Calculated properties

Formula, Space group, Case, Method, Remark, Result
AuCr₂Te₄, Fd3̄m, -, r2SCAN+rVV10, -, calculated band gap with spin-orbit coupling 0.00 eV
Ba0.476Pb0.524TiO3, P4mm, random alloy, HSE06, -, calculated band gap with spin-orbit coupling 3.34 eV
HfTiInAl, P4mm, -, r2SCAN, -, calculated band gap with spin-orbit coupling 0.00 eV
HfPdAu₂, Pmmn, -, r2SCAN, -, calculated band gap with spin-orbit coupling 0.00 eV
Ca₂RhIr₃As₄, P4̄m2, -, HSE06, -, calculated band gap with spin-orbit coupling 0.00 eV
TaMoZn₄, F4̄3m, -, r2SCAN, -, calculated band gap with spin-orbit coupling 0.00 eV
SrMgSn, P6̄2m, -, HSE06, -, calculated band gap with spin-orbit coupling 0.00 eV
SnIrSe3, P21/m, -, r2SCAN+rVV10, -, calculated band gap with spin-orbit coupling 0.00 eV
BiIn₂S₄, Imma, -, HSE06, -, calculated band gap with spin-orbit coupling 0.00 eV
ThZn₄Ga₃, P4/mmm, -, r2SCAN, -, calculated band gap with spin-orbit coupling 0.00 eV
Ba₆PdAgAu₂, R3, -, r2SCAN, -, calculated band gap with spin-orbit coupling 0.00 eV
Hf₂Te₃Se, P3̄m1, -, r2SCAN+rVV10, -, calculated band gap with spin-orbit coupling 0.00 eV
YPu5P6, C2/m, -, r2SCAN, -, calculated band gap with spin-orbit coupling 0.00 eV
La₂Rh₂Ir₃B₄, Fmmm, -, r2SCAN, -, calculated band gap with spin-orbit coupling 0.00 eV
Hf₂RuAu, P4/mmm, -, r2SCAN, -, calculated band gap with spin-orbit coupling 0.00 eV
Sn₆As₂TeSe₃, C2/m, -, r2SCAN+rVV10, -, calculated band gap with spin-orbit coupling 0.00 eV
HfTiSi₂, P2₁/m, -, HSE06, -, calculated band gap with spin-orbit coupling 0.00 eV
MgHf₃Zr₂N₆, C2/m, -, r2SCAN, -, calculated band gap with spin-orbit coupling 0.00 eV
LaSbSe, P4/nmm, -, HSE06, -, calculated band gap with spin-orbit coupling 0.00 eV
CsLiTe₂, I4̄2d, -, r2SCAN+rVV10, -, calculated band gap with spin-orbit coupling 0.00 eV
Ni₃AuO, Pm3̄m, -, r2SCAN, -, calculated band gap with spin-orbit coupling 0.00 eV
Ba₂SrSn₂Sb₄, C2/m, -, HSE06, -, calculated band gap with spin-orbit coupling 0.00 eV
Mg2Ge0.743Si0.257, Fm-3m, random alloy, HSE06, -, calculated band gap with spin-orbit coupling 0.47 eV; least direct gap at the points calculated 1.94 eV; calculated gap bowing 0.02 eV
Rb₄AuO, Cmcm, -, HSE06, -, calculated band gap with spin-orbit coupling 0.00 eV
HfTiCoNi, F4̄3m, -, r2SCAN, -, calculated band gap with spin-orbit coupling 0.00 eV
RuIr2Sn7, Fmm2, -, r2SCAN, -, calculated band gap with spin-orbit coupling 0.00 eV
Li₄TbHo₃Te₈, R3̄m, -, HSE06, 4f levels left out, calculated band gap with spin-orbit coupling 1.25 eV
Sn₀.₇₅₈Zr₀.₂₄₂Se₂, P3̄m1, random solid solution, HSE06, -, calculated band gap with spin-orbit coupling 0.93 eV
HfV₆Ga₆, Immm, -, r2SCAN, -, calculated band gap with spin-orbit coupling 0.00 eV
Pd₄AuIn, C2/m, -, r2SCAN, -, calculated band gap with spin-orbit coupling 0.00 eV
TlMn(PO4)2, R-3, -, r2SCAN+U, -, calculated band gap with spin-orbit coupling 0.00 eV
BaY₀.₅La₁.₅PdO₅, P4/mbm, random solid solution, HSE06, -, calculated band gap with spin-orbit coupling 4.15 eV; calculated least direct gap 4.34 eV; calculated gap bowing 0.22 eV